compound; symmetry; method; remark; result
NbP; I41md; SCAN; -; "cell volume V 126.7 Å³; number of formula units Z 4"
In₉S₁₀; P3̄m1, No. 164; r2SCAN; -; "cell volume V 490.8 Å³; number of formula units Z 1"
CaMg₅N₂Bi₂; I4/mmm, No. 139; PET-OMAD-S (machine-learned potential); -; cell volume V (20 atoms) 357.7 Å³
Al3Sb2Se; Immm; PET-OMAD-S (machine-learned potential); -; "cell volume V 260.0 Å³; number of formula units Z 2"
SrHfSb2; R-3m; r2SCAN; -; cell volume V (hexagonal axes, Z = 3) 360.9 Å³
ZrTi2Bi; Cmcm; r2SCAN; -; "cell volume V 334.4 Å³; number of formula units Z 4"
GeAs₅; C2/m, No. 12; PBEsol; -; cell volume V (Z = 2) 232.2 Å³
Ba₅Ni₄CO₁₃; Pm, No. 6; PBE+U; -; cell volume V (Z = 1) 328.7 Å³
P₂S₅; Fdd2, No. 43; r2SCAN; -; "cell volume V 1415 Å³; number of formula units Z 8; volume per atom 25.27 Å³"
Janus SnSSe; P3m1; rev-vdW-DF2; -; "cell volume V 73.90 Å³; number of atoms in the cell 3"
Sr2PtAlO6; R-3m; r2SCAN; -; "cell volume V (hexagonal axes) 733.8 Å³; number of formula units Z 6"
CeThO₄; R3̄m, No. 166; r2SCAN; -; "cell volume V (hexagonal axes, 18 atoms) 252.7 Å³; volume per atom 14.04 Å³"
normal spinel Mg₂TiO₄; Fd3̄m, No. 227; PET-OMAD-S (machine-learned potential); -; "cell volume V (56 atoms) 588.5 Å³; volume per atom 10.51 Å³"
CaCS₃; R3̄c, No. 167; HSE06; -; cell volume V (hexagonal axes, Z = 6) 693.6 Å³
Ca3Si2O6(OH)2·2H2O; Cc; r2SCAN; -; "cell volume V 852.6 Å³; number of atoms in the cell 84"
cubic CsGeBr₃; Pm3̄m, No. 221; r2SCAN; -; "cell volume V 169.2 Å³; number of formula units Z 1"
CsNa2Ti30Mo6N39; P-3; r2SCAN; -; "cell volume V 786.2 Å³; number of formula units Z 1"
Rb₂AgRhCl₆; Fm3̄m, No. 225; PET-OMAD-S (machine-learned potential); -; cell volume V (40 atoms) 982.4 Å³
PtFe; R3̄m, No. 166; SevenNet-l3i5 (machine-learned potential); -; "cell volume V (hexagonal axes) 85.92 Å³; number of formula units Z 3"
ordered Mg₀.₅Cd₀.₅Se; P4/mmm, No. 123; PBEsol; -; "cell volume V (4 atoms) 85.89 Å³; volume per atom 21.47 Å³"
Ni₂Te; Cmcm, No. 63; rVV10; -; "cell volume V 218.1 Å³; number of formula units Z 4; volume per atom 18.18 Å³"
ordered Lu₅BiPtSn₃.₅Ge₁.₅O₂₁; P3̄m1, No. 164; r2SCAN; -; "cell volume V (66 atoms) 796.0 Å³; volume per atom 12.06 Å³"
BaCaHf₂O₆; Fm3̄m, No. 225; HSE06; -; "cell volume V 564.2 Å³; number of formula units Z 4"
YFe5As; P4/nmm; r2SCAN; -; cell volume V (14 atoms) 208.0 Å³
BaSn₂P₂; R3̄m, No. 166; r2SCAN+rVV10; -; "cell volume V (hexagonal axes, Z = 3) 410.4 Å³; volume per atom 27.36 Å³"
ZrGe₃Si₂N₈; R3̄m, No. 166; r2SCAN; -; "cell volume V (hexagonal axes) 422.3 Å³; number of atoms in the cell 42"
BiGa₂AlN₄; Aem2, No. 39; HSE06; -; "cell volume V (Z = 4) 416.9 Å³; volume per atom 13.03 Å³"
ZrGe₂O₆; Cm, No. 8; MACE-MPA-0 (machine-learned potential); doubtful; "cell volume V 203.5 Å³; number of formula units Z 2"
wurtzite HgTe; P6₃mc, No. 186; LDA; -; "cell volume V 134.6 Å³; number of atoms in the cell 4"
GaAlO3; R-3; PET-MAD-S 1.6 (machine-learned potential); -; cell volume V (hexagonal axes, 30 atoms) 272.5 Å³
TiTaNiAl₅; P2, No. 3; EAM (force field); doubtful: it relaxed to a cell whose proportions differ from the given one's by over 8%; cell volume V (Z = 1) 129.0 Å³
TaRhGa; P-6m2; r2SCAN; -; "cell volume V 45.54 Å³; number of atoms in the cell 3; volume per atom 15.18 Å³"